Calculated properties

- Ag3Co2Ti3 in #189: SG4 unit cell volume 117.3 Å³, number of formula units Z 1
- SnPb4S3TeSe in #44: revPBE0 unit cell volume (20 atoms) 589.6 Å³
- ZrO2 in P42/nmc: r2SCAN unit cell volume 67.86 Å³, number of atoms in the cell 6
- NdSI in Pca21: r²SCAN+rVV10 unit cell volume (Z = 4) 364.9 Å³
- Co2LaGe2 in #139: r2SCAN unit cell volume (10 atoms) 170.0 Å³
- rock-salt NaBr in Fm-3m: HSEsol unit cell volume (8 atoms) 207.0 Å³
- Sr2ZnCoO4 in Pmc21: r²SCAN+U unit cell volume 235.7 Å³, number of atoms in the cell 16
- Cu2SiS3 in Cmc21: PET-OMAD-S (machine-learned potential) unit cell volume 409.1 Å³, number of formula units Z 4, volume per atom 17.05 Å³
- rock-salt hafnium(IV) carbide in #225: r2SCAN unit cell volume (Z = 4) 99.48 Å³
- Mn4Al3Si in P4/mmm: MACE-MPA-0 (machine-learned potential) (remark: doubtful: it relaxed to a cell whose proportions differ from the given one's by over 8%) unit cell volume (Z = 1) 101.4 Å³
- La2C2N4ClF in #6: PET-MAD-S 1.6 (machine-learned potential) unit cell volume 153.2 Å³, number of formula units Z 1
- TlIr2Sc3 in #123: r2SCAN unit cell volume 113.5 Å³, number of formula units Z 1, volume per atom 18.92 Å³
- CoCs2ClF5 in #107: PBEsol (remark: doubtful) unit cell volume (18 atoms) 373.1 Å³
- Bi2InMgPd8Mn4 in #12: PBEsol unit cell volume (32 atoms) 520.2 Å³
- NaC6 in #160: r2SCAN unit cell volume (hexagonal axes) 669.7 Å³, number of formula units Z 9
- NbZr3Ta8 in #12: HSE06 unit cell volume 463.6 Å³, number of formula units Z 2
- RbBeSb in P213: r2SCAN unit cell volume 346.1 Å³, number of atoms in the cell 12
- NiTaTi2 in #40: SevenNet-0 (machine-learned potential) unit cell volume (16 atoms) 247.7 Å³
- Zr7Hf2 in #189: r2SCAN unit cell volume 208.0 Å³, number of formula units Z 1, volume per atom 23.11 Å³
- AlAuLa in #12: HSEsol unit cell volume 295.0 Å³, number of atoms in the cell 12
- Ba4SnGeBi4 in #8: PBEsol unit cell volume 742.5 Å³, number of formula units Z 2
- TiZrLaNaO6 in #10: MACE-MPA-0 (machine-learned potential) unit cell volume (10 atoms) 128.8 Å³
- La2RbH2S2 in #164: r2SCAN unit cell volume 504.8 Å³, number of formula units Z 3
- Si6C in #160: GFN1-xTB (tight binding) unit cell volume (hexagonal axes, 42 atoms) 793.0 Å³, volume per atom 18.88 Å³
- Cs2NaRhCl6 in Fm-3m: PET-OMat-S (machine-learned potential) unit cell volume (Z = 4) 1143 Å³
- Fe2LaGe2 in #139: GAM unit cell volume 170.7 Å³, number of formula units Z 2, volume per atom 17.07 Å³
- Bi4Ge in I4/mmm: PBE unit cell volume 296.4 Å³, number of atoms in the cell 10, volume per atom 29.64 Å³
- Al4CdPt in #166: PET-OMat-S (machine-learned potential) unit cell volume (hexagonal axes) 346.6 Å³, number of atoms in the cell 18
- PtLaB in #198: r2SCAN unit cell volume 220.6 Å³, number of formula units Z 4
- RhLa5S4 in #139: r²SCAN+rVV10 unit cell volume (Z = 2) 508.8 Å³
- Ge5MoRh4 in P4/mmm: PBEsol unit cell volume (Z = 1) 141.3 Å³
- SbTe3 in #160: PET-OMat-S (machine-learned potential) unit cell volume (hexagonal axes) 388.9 Å³, number of formula units Z 3, volume per atom 32.41 Å³